Computed values

Calculations on Ca2Pd (I4/mmm, #139) with r²SCAN+rVV10 yield an E_exf of 72.6 meV Å⁻² and an E_exf (no vdW term) of 63.1 meV Å⁻².

With r²SCAN+rVV10, we obtain for PbBi2Se4 (R-3m, #166) an E_exf of 18.2 meV Å⁻².

With rev-vdW-DF2, we obtain for BeSnF4 (P4/n, #85) an E_exf of 24.4 meV Å⁻².

Calculations on ZrH2Si2O5 (C2, #5) with r²SCAN+rVV10 yield an E_exf of 12.2 meV Å⁻².

With r²SCAN+D4, we obtain for Zr3Te4I4 (P3m1) an E_exf of 13.0 meV Å⁻².

Calculations on AlOCl (Pmmn, #59) with vdW-DF-cx yield an E_exf of 15.2 meV Å⁻².

With r²SCAN+D4, we obtain for AuSeBr (P21/c) an E_exf of 11.7 meV Å⁻² and an EA of the isolated monolayer of 6.11 eV.

Calculations on LiBePdBr5 (Pm, #6) with r²SCAN+rVV10 yield an E_exf of 14.0 meV Å⁻².

Calculations on TiGePo (P4/nmm, #129) with r²SCAN+rVV10 yield an E_exf of 26.5 meV Å⁻².

Calculations on NaNbCl6 (R3) with r²SCAN+rVV10 yield an E_exf of 10.6 meV Å⁻².

With r²SCAN+rVV10, we obtain for Ca3Y4Te5Br8 (C2/m) an E_exf of 11.4 meV Å⁻².

With r²SCAN+rVV10, we obtain for orthorhombic SnS (Pnma, #62) (orbitals: S Sn) an E_exf of 31.2 meV Å⁻², a S s contribution to the monolayer valence band maximum of 1 %, a proportion of sulfur p states at the top of the valence band of a free-standing single layer of 60 %, a Sn s contribution to the monolayer valence band maximum of 16 %, a proportion of tin p states at the top of the valence band of a free-standing single layer of 22 % and a S s-projected share of the lowest unoccupied states of the isolated monolayer of 14 %.